Computed values

[PET-OMat, harmonic, on a structure that the potential relaxed and DFT didn't] Ba₃FeTiN₄ (#12): upper-to-lower edge frequency ratio of the lowest phonon band gap (machine-learning potential, 1 if no gap) = 1.05, ZPE (MLIP) = 49.8 meV per atom, vibrational entropy at 298 K by a learned potential = 263.7 J/(mol K)
[PET-MAD, harmonic, on a structure that the potential relaxed and DFT didn't] Sc₂ZrO₅ (#63): upper-to-lower edge frequency ratio of the lowest phonon band gap (machine-learning potential, 1 if no gap) = 1, ZPE (MLIP) = 68.1 meV per atom, vibrational entropy at 298 K by a learned potential = 138.4 J/(mol K)
[a learned potential, harmonic, on a structure that the potential relaxed and DFT didn't] HgZnGeS₄ (#82): upper-to-lower edge frequency ratio of the lowest phonon band gap (machine-learning potential, 1 if no gap) = 1.07, ZPE (MLIP) = 39.7 meV per atom, vibrational entropy at 298 K by a learned potential = 219.8 J/(mol K)
[a learned potential, harmonic, on a structure that the potential relaxed and DFT didn't] Cu₂MgSiSe₂S₂ (#5): upper-to-lower edge frequency ratio of the lowest phonon band gap (machine-learning potential, 1 if no gap) = 1.09, ZPE (MLIP) = 40.7 meV per atom, vibrational entropy at 298 K by a learned potential = 244.0 J/(mol K)
[a learned potential, harmonic, on a structure that the potential relaxed and DFT didn't] nickeline (nickel arsenide) (NiAs) (#194), element: Ni: upper-to-lower edge frequency ratio of the lowest phonon band gap (machine-learning potential, 1 if no gap) = 1, ZPE (MLIP) = 32.5 meV per atom, vibrational entropy at 298 K by a learned potential = 64.2 J/(mol K), MLIP-predicted mean nickel phonon frequency = 180 1/cm, one-dimensional root-mean-square displacement of nickel at 298 K (MLIP) = 0.087 Å; vs measured: standard entropy 45.38 J/(mol K) (single crystal, 298.15 K)
[PET-OMat, harmonic, on a structure that the potential relaxed and DFT didn't] Rh₂WO₇ (#4): upper-to-lower edge frequency ratio of the lowest phonon band gap (machine-learning potential, 1 if no gap) = 1.07, ZPE (MLIP) = 73.3 meV per atom, vibrational entropy at 298 K by a learned potential = 170 J/(mol K)
[PET-MAD, harmonic, on a structure that the potential relaxed and DFT didn't] Mg2SnPBr3 (P-3m1): upper-to-lower edge frequency ratio of the lowest phonon band gap (machine-learning potential, 1 if no gap) = 1.21, ZPE (MLIP) = 28.1 meV per atom, vibrational entropy at 298 K by a learned potential = 261.8 J/(mol K)
[a learned potential, harmonic, on a structure that the potential relaxed and DFT didn't] MgSnTe₂ (#166): upper-to-lower edge frequency ratio of the lowest phonon band gap (machine-learning potential, 1 if no gap) = 1, ZPE (MLIP) = 19.3 meV per atom, vibrational entropy at 298 K by a learned potential = 181.6 J/(mol K)
[a learned potential, harmonic, on a structure that the potential relaxed and DFT didn't] Li₂Sr₂Ca₂Ge₂Te₄Se₃ (#166): upper-to-lower edge frequency ratio of the lowest phonon band gap (machine-learning potential, 1 if no gap) = 1.12, ZPE (MLIP) = 25.7 meV per atom, vibrational entropy at 298 K by a learned potential = 596 J/(mol K)
[PET-MAD, harmonic, on a structure that the potential relaxed and DFT didn't] Y2ZrN2S2 (Pnma): upper-to-lower edge frequency ratio of the lowest phonon band gap (machine-learning potential, 1 if no gap) = 1.1, ZPE (MLIP) = 53.5 meV per atom, vibrational entropy at 298 K by a learned potential = 166.6 J/(mol K)
[PET-MAD, harmonic, on a structure that the potential relaxed and DFT didn't] Ag₂HfO₃ (#173): upper-to-lower edge frequency ratio of the lowest phonon band gap (machine-learning potential, 1 if no gap) = 1.06, ZPE (MLIP) = 51.6 meV per atom, vibrational entropy at 298 K by a learned potential = 175.8 J/(mol K)
[PET-MAD, harmonic, on a structure that the potential relaxed and DFT didn't] Ir₃Cu₅ (#129): upper-to-lower edge frequency ratio of the lowest phonon band gap (machine-learning potential, 1 if no gap) = 1, ZPE (MLIP) = 28.2 meV per atom, vibrational entropy at 298 K by a learned potential = 278.4 J/(mol K)
[a learned potential, harmonic, on a structure that the potential relaxed and DFT didn't] CdBeAuInTe₄ (#82): upper-to-lower edge frequency ratio of the lowest phonon band gap (machine-learning potential, 1 if no gap) = 1.11, ZPE (MLIP) = 27.5 meV per atom, vibrational entropy at 298 K by a learned potential = 336.8 J/(mol K)
[PET-OMat, harmonic, on a structure that the potential relaxed and DFT didn't] BaAu₂NbS₄ (#8): upper-to-lower edge frequency ratio of the lowest phonon band gap (machine-learning potential, 1 if no gap) = 1.13, ZPE (MLIP) = 33.2 meV per atom, vibrational entropy at 298 K by a learned potential = 305.6 J/(mol K)
[PET-MAD, harmonic, on a structure that the potential relaxed and DFT didn't] Ti₂MoAs₅ (#12): upper-to-lower edge frequency ratio of the lowest phonon band gap (machine-learning potential, 1 if no gap) = 1, ZPE (MLIP) = 33.5 meV per atom, vibrational entropy at 298 K by a learned potential = 248.0 J/(mol K)
[a learned potential, harmonic, on a structure that the potential relaxed and DFT didn't] L12 ScPt₃: upper-to-lower edge frequency ratio of the lowest phonon band gap (machine-learning potential, 1 if no gap) = 1.21, ZPE (MLIP) = 28.9 meV per atom, vibrational entropy at 298 K by a learned potential = 139.6 J/(mol K)
[a learned potential, harmonic, on a structure that the potential relaxed and DFT didn't] Lu₃Te₄ (#65): upper-to-lower edge frequency ratio of the lowest phonon band gap (machine-learning potential, 1 if no gap) = 1, ZPE (MLIP) = 19.3 meV per atom, vibrational entropy at 298 K by a learned potential = 313.6 J/(mol K)
[PET-OMat, harmonic, on a structure that the potential relaxed and DFT didn't] TlRuO₄ (#14): upper-to-lower edge frequency ratio of the lowest phonon band gap (machine-learning potential, 1 if no gap) = 1.05, ZPE (MLIP) = 57.8 meV per atom, vibrational entropy at 298 K by a learned potential = 138.0 J/(mol K)
[PET-MAD, harmonic, on a structure that the potential relaxed and DFT didn't] LaBiPdS₅ (#4): upper-to-lower edge frequency ratio of the lowest phonon band gap (machine-learning potential, 1 if no gap) = 1.05, ZPE (MLIP) = 34.1 meV per atom, vibrational entropy at 298 K by a learned potential = 271.2 J/(mol K)
[PET-MAD, harmonic, on a structure that the potential relaxed and DFT didn't] CuInZrTe₄ (#156): upper-to-lower edge frequency ratio of the lowest phonon band gap (machine-learning potential, 1 if no gap) = 1, ZPE (MLIP) = 21.6 meV per atom, vibrational entropy at 298 K by a learned potential = 303.1 J/(mol K)
[PET-MAD, harmonic, on a structure that the potential relaxed and DFT didn't] Zn₃GaN₃ (#14): upper-to-lower edge frequency ratio of the lowest phonon band gap (machine-learning potential, 1 if no gap) = 1.03, ZPE (MLIP) = 58.8 meV per atom, vibrational entropy at 298 K by a learned potential = 163.1 J/(mol K)
[PET-MAD, harmonic, on a structure that the potential relaxed and DFT didn't] AlB₈ (#2): upper-to-lower edge frequency ratio of the lowest phonon band gap (machine-learning potential, 1 if no gap) = 1.01, ZPE (MLIP) = 108.1 meV per atom, vibrational entropy at 298 K by a learned potential = 78.3 J/(mol K)
[a learned potential, harmonic, on a structure that the potential relaxed and DFT didn't] MgVO₃ (#63): upper-to-lower edge frequency ratio of the lowest phonon band gap (machine-learning potential, 1 if no gap) = 1.31, ZPE (MLIP) = 77.8 meV per atom, vibrational entropy at 298 K by a learned potential = 82.5 J/(mol K)
[PET-MAD, harmonic, on a structure that the potential relaxed and DFT didn't] BiCu(CO₃)₂ (#4): upper-to-lower edge frequency ratio of the lowest phonon band gap (machine-learning potential, 1 if no gap) = 1.06, ZPE (MLIP) = 98.3 meV per atom, vibrational entropy at 298 K by a learned potential = 206 J/(mol K)